formula & symmetry & functional & net magnetization [μ_B/atom] \\
\hline
Co₃Rh & Imm2 & GGA-PBEsol & 1.38 \\